## Au2Cu2SnSb (space group I4mm)
MS1 results
unit cell volume (Z = 2): 214.5 Å³

## Sn3InAs (space group P-42m)
r2SCAN+rVV10 results
unit cell volume: 1289 Å³
number of formula units Z: 8
volume per atom: 32.23 Å³